Rb2KSbF6 [Fm-3m]
functional: r²SCAN
cell volume V (Z = 4): 822.4 Å³

WSi2 [Cccm]
functional: r²SCAN
cell volume V (Z = 8): 321.1 Å³